Cs₂Li₁₄Pb₃O₁₄ (space group No. 71) by r²SCAN → K/μ 1.69, longitudinal acoustic velocity 5.23 km/s, shear sound velocity 3.01 km/s, mean sound velocity vm 3.34 km/s, Debye temperature TD 441 K, minimum lattice contribution to the thermal conductivity 1.2 W/m·K
amorphous Si90La10 oxide by r2SCAN+rVV10 (remark: a learned potential made the glass; the cells have voids) → high-frequency dielectric constant ε∞ 2.35, total static dielectric constant 5.58
BaVF7 (space group P21/m) by r²SCAN → root-mean-square displacement of Ba along one axis at 298 K 0.104 Å, root-mean-square displacement of V along one axis at 298 K 0.094 Å, root-mean-square displacement of F along one axis at 298 K 0.153 Å
Ti₅Te₄ (110)/triclinic HfZrO₄ (001) [baddeleyite (001)] stack by r2SCAN+rVV10 → shortest nearest-neighbor distance across the interface 1.99 Å, interface dipole Δ 0.00 eV